DFT results

r²SCAN+rVV10 predicts that a Fe(110) coating on BiOCl(001) (matlockite structure) has a separation between the metal and substrate slabs of 2.19 angstrom. r²SCAN+rVV10 predicts that a Ga(010) coating on Sc$_{2}$O$_{3}$(110) (bixbyite structure) has a separation between the metal and substrate slabs of 1.95 angstrom. r²SCAN+rVV10 predicts that CuAu(101) on Sc2Si2O7(111) (thortveitite structure) has a separation between the metal and substrate slabs of 2.10 angstrom. r²SCAN+rVV10 gives a Nb(110) coating on BeO(11−20) (wurtzite structure) a separation between the metal and substrate slabs of 2.12 angstrom.